First-principles data

| Formula | Symmetry | Functional | Remark | Result |
|---|---|---|---|---|
| arsenic trioxide (As2O3) | C2 | r2SCAN+D4 | - | cell volume V (40 atoms) 649.6 Å³ |
| Ti2MoAu | Fm-3m | EAM (force field) | - | cell volume V 281.5 Å³; number of atoms in the cell 16; volume per atom 17.59 Å³ |
| CrGeS2 | R-3m | hybrid DFT (HSE06) | not the ground state | cell volume V (hexagonal axes, 12 atoms) 236.0 Å³ |
| In2Ga3As2Sb3 | Imm2 | DFT (LDA) | - | cell volume V 554.9 Å³; number of atoms in the cell 20; volume per atom 27.74 Å³ |
| Li2Ti4O9 | P-3c1 | DFT (r2SCAN) | - | cell volume V (30 atoms) 301.2 Å³ |
| TiCu4 | I4/m | DFT (r2SCAN) | - | cell volume V 123.1 Å³; number of atoms in the cell 10 |
| HfRuGa2 | P21/m | DFT (r2SCAN) | - | cell volume V (8 atoms) 129.7 Å³; volume per atom 16.21 Å³ |
| cadmium sulfide (CdS) | P42/mnm | hybrid DFT (HSE06) | - | cell volume V 214.8 Å³; number of atoms in the cell 8 |
| Na2MgHgF6 | R3 | DFT (PBEsol) | - | cell volume V (hexagonal axes, 30 atoms) 402.3 Å³; volume per atom 13.41 Å³ |
| strontianite (strontium carbonate) | - | MS2 | - | cell volume V (20 atoms) 258.6 Å³ |
| Sc4GaN5 | R-3m | DFT (LDA) | - | cell volume V (hexagonal axes) 316.9 Å³; number of formula units Z 3; volume per atom 10.56 Å³ |
| PtCr2Te6 | P-31m | r2SCAN+rVV10 | - | cell volume V 234.5 Å³; number of atoms in the cell 9 |
| NaSbTe2 | R-3m | r2SCAN+rVV10 | - | cell volume V (hexagonal axes, 12 atoms) 372.1 Å³ |
| Mg5Be7As8 | C2/m | r2SCAN+rVV10 | - | cell volume V 1313 Å³; number of formula units Z 4 |
| Ti4C3 | Cmmm | r2SCAN+SOC | - | cell volume V (14 atoms) 161.1 Å³ |
| GeZrO4 | Pmmn | DFT (PBE) | - | cell volume V (Z = 2) 133.0 Å³; volume per atom 11.09 Å³ |